Crystal & Symmetry & Theory & Volume of the unit cell [Å³] & Number of atoms in the cell \\
\hline
tetragonal CsMnBi & P4/nmm, No. 129 & DFT (r2SCAN) & 219.3 & 6 \\